According to PBEsol+U, SrBaMg₄Sb₄ in P2/m has a unit cell volume (10 atoms) of 308.0 Å³ and a volume per atom of 30.80 Å³.
At the PET-OMat-S (machine-learned potential) level, C15 TiCo₂ in Fd3̄m shows a unit cell volume (24 atoms) of 293.6 Å³.
According to r2SCAN+rVV10, Cs₂LuInCl₆ in R3̄ has a unit cell volume (hexagonal axes, Z = 3) of 999.6 Å³.
At the GGA-PBE level, Zr₂Nb₃N₅ in R3̄m shows a unit cell volume (hexagonal axes, 30 atoms) of 338.9 Å³.
At the r²SCAN level, LaYNi₂B₂N₂ in P4mm shows a unit cell volume of 97.92 Å³ and a number of atoms in the cell of 8.
According to r²SCAN, PuAl₂Si₂ in Imma has a unit cell volume (Z = 4) of 338.6 Å³.
At the HSE level, MgSbF₅ in Immm shows a unit cell volume (Z = 2) of 208.5 Å³.
According to GGA-PBEsol, CsNa₂InCl₆ in R3 has a unit cell volume (hexagonal axes) of 850.7 Å³, a number of atoms in the cell of 30 and a volume per atom of 28.36 Å³.
According to DFT-LDA, Ag₂PbSnS₅ in P3m1 has a unit cell volume (Z = 1) of 177.1 Å³.
According to HSE, In₂Ga₂BSb₅ in I4̄m2 has a unit cell volume (20 atoms) of 575.6 Å³.
According to GGA-PBEsol, Cu2TiSe3 in C2/m has a unit cell volume (Z = 4) of 448.5 Å³.
At the vdW-DF-cx level, Y2P in P4/nmm shows a unit cell volume of 136.4 Å³ and a number of formula units Z of 2.
According to PET-OMAD-S+D3(BJ) (machine-learned potential), CsNaK4I6 in C2/m has a unit cell volume (Z = 2) of 958.1 Å³ and a volume per atom of 39.92 Å³.
At the HSE level, diyttrium triselenide (Y₂Se₃) in R3̄c shows a unit cell volume (hexagonal axes) of 863.7 Å³, a number of atoms in the cell of 30 and a volume per atom of 28.79 Å³.
At the GGA-PBE level, Fe₃Co₂Ni in P2/m shows a unit cell volume of 137.8 Å³ and a number of atoms in the cell of 12.
According to HISS, Nb₂RuAg in P4/mmm has a unit cell volume (Z = 1) of 64.25 Å³ and a volume per atom of 16.06 Å³.